Calculated properties

non-crystalline Zr0.62Nb0.31Zn0.07O2.08 | r2SCAN with HSE06's shift (remark: a learned potential made the glass) | calculated Tauc gap energy ET: 4.363 eV | refractive index at 633 nm: 2.211
non-crystalline Si0.54Mg0.28B0.18O1.63 | r2SCAN with HSE06's shift (remark: a learned potential made the glass) | calculated Tauc gap energy ET: 6.60 eV | refractive index at 633 nm: 1.532
non-crystalline silicon magnesium oxynitride (Si0.58Mg0.42O0.774N0.538) | r2SCAN with HSE06's shift (remark: a learned potential made the glass) | calculated Tauc gap energy ET: 4.941 eV | refractive index at 633 nm: 1.782
amorphous Hf35Sr23Zr22Al20 oxide | r2SCAN with HSE06's shift (remark: a learned potential made the glass) | calculated Tauc gap energy ET: 5.506 eV | refractive index at 633 nm: 1.943
non-crystalline Al0.64Ti0.19Si0.11Zn0.06O1.62 | r2SCAN with HSE06's shift (remark: a learned potential made the glass) | calculated Tauc gap energy ET: 4.479 eV | refractive index at 633 nm: 1.803
amorphous Ge32As13Te55 | r2SCAN with HSE06's shift (remark: a learned potential made the glass; this method failed a lab check: Tauc gap, between like materials) | calculated Tauc gap energy ET: 0.458 eV
amorphous Ti79La13Nb8 oxide | r2SCAN with HSE06's shift (remark: a learned potential made the glass) | calculated Tauc gap energy ET: 4.039 eV | refractive index at 633 nm: 2.371
amorphous Al71B29 oxynitride with 23% N | r2SCAN with HSE06's shift (remark: a learned potential made the glass) | calculated Tauc gap energy ET: 5.445 eV | refractive index at 633 nm: 1.722
non-crystalline Te0.37Sb0.34Ge0.29 | r2SCAN with HSE06's shift (remark: a learned potential made the glass; this method failed a lab check: Tauc gap, between like materials) | calculated Tauc gap energy ET: 0.341 eV
non-crystalline Se0.55Si0.36Te0.09 | r2SCAN with HSE06's shift (remark: a learned potential made the glass; this method failed a lab check: Tauc gap, between like materials) | calculated Tauc gap energy ET: 2.298 eV
non-crystalline Ta0.54Hf0.25Ti0.06Te0.15O2.27 | r2SCAN with HSE06's shift (remark: a learned potential made the glass) | calculated Tauc gap energy ET: 4.256 eV | refractive index at 633 nm: 2.096
non-crystalline Sn0.38In0.3Zr0.25W0.07O1.92 | r2SCAN with HSE06's shift (remark: a learned potential made the glass) | calculated Tauc gap energy ET: 3.56 eV | refractive index at 633 nm: 2.099
non-crystalline Si0.63Ti0.19Ba0.18O1.82 | r2SCAN with HSE06's shift (remark: a learned potential made the glass) | calculated Tauc gap energy ET: 4.602 eV | refractive index at 633 nm: 1.671
non-crystalline Hf0.6Y0.27Al0.13O1.8 | r2SCAN with HSE06's shift (remark: a learned potential made the glass) | calculated Tauc gap energy ET: 5.558 eV | refractive index at 633 nm: 2.014
non-crystalline silicon boron oxynitride (Si0.91B0.09O0.135N1.213) | r2SCAN with HSE06's shift (remark: a learned potential made the glass) | calculated Tauc gap energy ET: 4.324 eV | refractive index at 633 nm: 1.993
non-crystalline hafnium silicon aluminum oxynitride (Hf0.56Si0.38Al0.06O0.924N0.697) | r2SCAN with HSE06's shift (remark: a learned potential made the glass) | calculated Tauc gap energy ET: 3.852 eV | refractive index at 633 nm: 2.149
non-crystalline S0.5Ge0.31Se0.19 | r2SCAN with HSE06's shift (remark: a learned potential made the glass; this method failed a lab check: Tauc gap, between like materials) | calculated Tauc gap energy ET: 2.06 eV